Calculated properties

Compound & Symmetry & Theory & Result \\
\hline
rhombohedral Sr2RhZn & R3m & r2SCAN+rVV10 & volume of the conventional unit cell (hexagonal axes) 382.3 Å³; number of atoms in the cell 12 \\
Mo3Mn3IrPt & Pm & DFT-LDA & volume of the unit cell 105.0 Å³; number of formula units Z 1 \\
HfNiSiAs & P4/nmm & MACE-MPA-0 (machine-learned potential) & unit cell volume (8 atoms) 125.0 Å³; volume per atom 15.62 Å³ \\
Ca6InGa & I4/mmm & r2SCAN meta-GGA & volume of the conventional unit cell 553.4 Å³; number of atoms in the cell 16 \\
cubic NbRhPb & F-43m & HSE06 hybrid DFT & cell volume V (12 atoms) 240.0 Å³; volume per atom 20.00 Å³ \\
cubic Ba2ZnMoO6 & Fm-3m & r2SCAN meta-GGA & unit cell volume 533.6 Å³; number of formula units Z 4 \\
hexagonal HfTa2V3N6 & P-6m2 & optB86b-vdW & unit cell volume (12 atoms) 117.4 Å³ \\
cubic LiMgAs & F-43m & DFT-LDA & unit cell volume 225.4 Å³; number of atoms in the cell 12; volume per atom 18.79 Å³ \\